| formula | space group | system | method | remark | maximum PF/τ at 300 K [×10¹⁰ W/(m K² s)] | maximum PF/τ at 600 K [×10¹⁰ W/(m K² s)] | maximum PF/τ at 900 K [×10¹⁰ W/(m K² s)] |
|---|---|---|---|---|---|---|---|
| SrBiO3 | C2/c | holes | r2SCAN with spin–orbit coupling | The undoped crystal's own electrons and holes change the coefficient by 10 μV/K or more up to 10¹⁸ per cm³ at 600 K and up to 10¹⁹ at 900 K, and the second set's often at heavier doping and lower temperature too. Those values, of which some even have their sign reversed, hang on the gap, and on giving electrons and holes the same relaxation time. r2SCAN usually makes a gap too narrow. HSE06 gives these bands a gap of 1.29 eV | 26 | 40 | 48 |
| WSrBa2O6 | C2/m | holes | HSE06 with spin–orbit coupling | - | 14 | 21 | 25 |
| K2Se2O7 | C2/c | holes | r2SCAN with spin–orbit coupling | The holes are so heavy that they may hop rather than move in bands, which the calculation assumes | 3.4 | 3.7 | 3.4 |
| BaNiO3-type TiBaSe3 | - | electrons | r2SCAN with spin–orbit coupling | The undoped crystal's own electrons and holes change the coefficient by 10 μV/K or more up to 10²⁰ per cm³ at 300 K, up to 10²¹ at 600 K and up to 10²¹ at 900 K, and the second set's often at heavier doping and lower temperature too. Those values, of which some even have their sign reversed, hang on the overlap, and on giving electrons and holes the same relaxation time. r2SCAN can close a real gap. HSE06 gives these bands no gap | 3.1 | 3.4 | 1.4 |
| Zn2MgO3 | P-3m1 | electrons | r2SCAN with spin–orbit coupling | - | 2.2 | 6.0 | 11 |
| MoBa3O6 | C2/m | electrons | r2SCAN with spin–orbit coupling | - | 11 | 29 | 39 |
| ScBi3S6 | R-3 | electrons | r2SCAN with spin–orbit coupling | The undoped crystal's own electrons and holes change the coefficient by 10 μV/K or more up to 10¹⁸ per cm³ at 900 K, and the second set's often at heavier doping and lower temperature too. Those values hang on the gap, and on giving electrons and holes the same relaxation time. r2SCAN usually makes a gap too narrow. HSE06 gives these bands a gap of 1.78 eV | 7.1 | 10 | 11 |
| KHTeOF4 | P21 | holes | HSE06 with spin–orbit coupling | The holes are so heavy that they may hop rather than move in bands, which the calculation assumes | 13 | 16 | 16 |